Simulation summary

Task: estimate the MACE-MPA-0 (machine-learned potential) result for K₂NaAlAs₂ (space group #72).
Answer: unit-cell volume 656.8 Å³ and number of atoms in the cell 24

Task: estimate the SCAN result for face-centered cubic Ru.
Answer: volume of the conventional unit cell (4 atoms) 52.66 Å³

Task: estimate the DFT-r2SCAN result for La2PdRhO6 (space group C2/m).
Answer: cell volume V 267.2 Å³ and number of formula units Z 2

Task: estimate the DFT-PBEsol result for NbTiN₂ (space group #164).
Answer: cell volume V (4 atoms) 40.85 Å³ and volume per atom 10.21 Å³

Task: estimate the PET-MAD-S 1.6+D3(BJ) (machine-learned potential) result for cubic Ca₃PCl₃.
Answer: volume of the conventional unit cell 180.4 Å³ and number of atoms in the cell 7

Task: estimate the DFT-r2SCAN result for WMoC₂ (space group #187).
Answer: unit cell volume 41.52 Å³ and number of formula units Z 1

Task: estimate the DFT-r2SCAN result for Na2Li2ZnTeO6 (space group Fddd).
Answer: unit-cell volume (Z = 8) 1044 Å³

Task: estimate the DFT-r2SCAN result for InPaO4 (space group C2/c).
Answer: conventional cell volume 303.8 Å³ and number of atoms in the cell 24

Q: What does DFT-PBEsol give for HfTa₂N (space group #129)?
A: The cell volume (Z = 2) is 118.6 Å³ and the volume per atom is 14.82 Å³.

Q: What does DFT-r2SCAN give for Ta6Co16Si7 (space group Fm-3m)?
A: The unit cell volume (Z = 4) is 1376 Å³ and the volume per atom is 11.86 Å³.

Q: What does DFT-PBE give for LiErV (space group #186)?
A: The unit cell volume is 506.6 Å³ and the number of formula units Z is 8.

Task: estimate the DFT-PBEsol result for TaMnFe₂Co₄As₄ (space group #6).
Answer: unit-cell volume (12 atoms) 150.1 Å³